HSE06 on a learned potential's paths run on brannerite-type V2MgO6, Mg vacancy (Va_{Mg}) diffusion, ion charge: 2, path: the easiest finished: Em = 1.08 eV
r²SCAN run on double perovskite ReMgSr2O6, (100) slab, top layer O, then O finished: direction-averaged surface stress (tensile positive) = 0.3 N/m